Computed values

Formula  Theory  Remark  Unrelaxed work of separation W_sep [J/m²]  Height of the monolayer above the substrate surface [angstrom]  WF of the contact [eV]  E_vac(with sheet) − E_vac(without sheet) [eV]
Pd (100) contact to single-layer phosphorene  r2SCAN+rVV10  the sheet didn't stay whole  2.90  1.98  5.16  -0.612
Sc (0001) contact to single-layer MoSe2  r2SCAN+rVV10  -  2.352  1.971  3.677  0.671